| Formula | Space group | Case | Method | Result |
|---|---|---|---|---|
| Ba2MgMn2Zn5Ge2As2 | I4/mmm | - | r2SCAN | B0 54 GPa |
| Sc2Ir3Si | R-3m, #166 | - | r2SCAN | Vzz at the Sc nucleus 0.28 ×10²¹ V/m²; (Vxx − Vyy)/Vzz at the Sc site 0.00; Sc quadrupolar coupling magnitude 1.50 MHz; highest NQR transition frequency for Sc 0.321 MHz; Vzz at the Si nucleus -3.15 ×10²¹ V/m²; (Vxx − Vyy)/Vzz at the Si site 0.00 |
| ordered Cd0.2Zn0.8Te (130) surface | I-4, #82 | - | r2SCAN | γ_surf 0.41 J m⁻² |
| AgPdCrO4 | Imma, #74 | - | r2SCAN+U | Pugh's ratio B/G 4.17; longitudinal elastic wave velocity (vl) 5.73 km/s; speed of sound (transverse waves) 2.44 km/s; average sound speed v_avg 2.76 km/s; ΘD 360 K; glass limit of κ_lat 1.1 W/m·K |
| ZnGa3ON3 | P1 | - | r2SCAN | shear modulus 84.3 GPa; Young's modulus 217 GPa; Poisson's ratio ν 0.29; density 5.95 g cm⁻³; K 168 GPa; universal elastic anisotropy (AU) 0.12 |
| BaNi2P2 | I4/mmm, #139 | - | r2SCAN | shear modulus 40.6 GPa; Young's modulus 104 GPa; Poisson's ratio ν 0.28; density 5.72 g cm⁻³; K 80.6 GPa; universal elastic anisotropy (AU) 0.82 |
| AlCl3 | C2/m | at 300 K | r2SCAN+rVV10 | phonon thermal conductivity along the a axis 9.9 W/m·K; κL,b 9.7 W/m·K; lattice thermal conductivity along the c axis 2.1 W/m·K |
| Ba3Zn5 | P63/mmc, #194 | - | r2SCAN | ΔEf -0.21 eV/atom |